{"compound": "PrRu2In2B", "space_group": "P4/mmm", "method": "PBE", "cell volume V (6 atoms) [Å³]": 112.6, "volume per atom [Å³]": 18.77}
{"compound": "Zn3AlAu2Sc3", "space_group": "Cm", "method": "r²SCAN+SOC", "unit cell volume [Å³]": 317.9, "number of formula units Z": 2}
{"compound": "face-centered cubic Na", "method": "PBEsol", "unit cell volume [Å³]": 145.3, "number of atoms in the cell": 4}
{"compound": "TiP2O6F2", "space_group": "P-3", "method": "HSE06+D3", "volume of the conventional unit cell [Å³]": 143.3, "number of formula units Z": 1, "volume per atom [Å³]": 13.03}
{"compound": "Ca7Ge9O24", "space_group": "P1", "method": "r²SCAN", "unit cell volume (Z = 2) [Å³]": 976.0}
{"compound": "InGaP2", "space_group": "P3m1", "method": "PBE", "cell volume V [Å³]": 94.98, "number of formula units Z": 1}
{"compound": "Ba4SO3", "space_group": "P-43m", "method": "AM05", "unit cell volume (Z = 1) [Å³]": 232.5}
{"compound": "Li2RhH2", "space_group": "I4/mmm", "method": "r²SCAN", "unit cell volume [Å³]": 89.90, "number of atoms in the cell": 10}
{"compound": "RaI4", "space_group": "P-1", "method": "PET-MAD-S 1.6 (machine-learned potential)", "conventional cell volume (10 atoms) [Å³]": 445.3}
{"compound": "PdHf3O", "space_group": "Cmcm", "method": "PBEsol", "volume of the unit cell [Å³]": 321.5, "number of atoms in the cell": 20}
{"compound": "In3Zr12Sc", "space_group": "P4/mmm", "method": "r²SCAN", "unit cell volume [Å³]": 362.1, "number of atoms in the cell": 16}
{"compound": "Ni6GeSi2", "space_group": "P-62m", "method": "HSE06", "remark": "doubtful: it relaxed to a cell whose proportions differ from the given one's by over 8%", "unit cell volume [Å³]": 100.4, "number of formula units Z": 1, "volume per atom [Å³]": 11.16}
{"compound": "Mn6ScGe6", "space_group": "P6/mmm", "method": "PBE", "cell volume V [Å³]": 184.1, "number of formula units Z": 1, "volume per atom [Å³]": 14.16}
{"compound": "V3NbO8", "space_group": "Cm", "method": "HSE06", "cell volume (Z = 2) [Å³]": 290.2}
{"compound": "fcc Li", "method": "PET-OMat-S (machine-learned potential)", "unit cell volume [Å³]": 80.34, "number of atoms in the cell": 4}
{"compound": "Si7C", "space_group": "C2/m", "method": "MACE-MPA-0 (machine-learned potential)", "volume of the unit cell [Å³]": 563.9, "number of formula units Z": 4, "volume per atom [Å³]": 17.62}
{"compound": "rock-salt InSe", "space_group": "Fm-3m", "method": "LDA", "unit cell volume [Å³]": 190.3, "number of atoms in the cell": 8, "volume per atom [Å³]": 23.78}
{"compound": "Ag5SbPON", "space_group": "P1", "method": "r²SCAN+rVV10", "volume of the conventional unit cell [Å³]": 1217, "number of atoms in the cell": 72, "volume per atom [Å³]": 16.90}
{"compound": "hexagonal La2O3", "method": "r²SCAN+rVV10", "unit cell volume [Å³]": 81.20, "number of atoms in the cell": 5, "volume per atom [Å³]": 16.24}
{"compound": "HfLi2O3", "space_group": "C2/c", "method": "r²SCAN", "volume of the unit cell [Å³]": 238.6, "number of atoms in the cell": 24}
{"compound": "ZnMg3Se4", "space_group": "P-43m", "method": "r²SCANh", "volume of the unit cell [Å³]": 202.4, "number of formula units Z": 1}
{"compound": "AuPd2Hf", "space_group": "P4/mmm", "method": "r²SCAN", "unit cell volume (Z = 1) [Å³]": 67.82}
{"compound": "Mg2BaO3", "space_group": "Immm", "method": "HSE06", "conventional cell volume (Z = 2) [Å³]": 158.0}
{"compound": "AuSbCl6", "space_group": "P-1", "method": "r²SCAN+rVV10", "unit cell volume [Å³]": 214.5, "number of atoms in the cell": 8}
{"compound": "Sc3CBi", "space_group": "Pm-3m", "method": "r²SCAN", "volume of the conventional unit cell [Å³]": 95.15, "number of atoms in the cell": 5, "volume per atom [Å³]": 19.03}
{"compound": "C14 ZrAl2", "space_group": "P63/mmc", "method": "vdW-DF-cx", "volume of the unit cell (Z = 4) [Å³]": 209.5}
{"compound": "LuCsC2O6", "space_group": "C2/c", "method": "PBE+D3(BJ)", "unit cell volume (40 atoms) [Å³]": 617.0, "volume per atom [Å³]": 15.43}
{"compound": "Ni2PdIrSi4", "space_group": "Pm", "method": "PBEsol", "volume of the unit cell [Å³]": 104.8, "number of formula units Z": 1}
{"compound": "CuUP2", "space_group": "P4/nmm", "method": "SevenNet-0 (machine-learned potential)", "volume of the conventional unit cell (Z = 2) [Å³]": 132.4, "volume per atom [Å³]": 16.55}
{"compound": "MgAuN", "space_group": "F-43m", "method": "r²SCAN", "unit cell volume [Å³]": 170.0, "number of atoms in the cell": 12, "volume per atom [Å³]": 14.17}
{"compound": "AlIn2As3", "space_group": "Cm", "method": "LDA", "unit-cell volume (Z = 2) [Å³]": 256.1}
{"compound": "Co4Mn2SbAs", "space_group": "R-3m", "method": "r²SCAN", "conventional cell volume (hexagonal axes) [Å³]": 301.7, "number of atoms in the cell": 24, "volume per atom [Å³]": 12.57}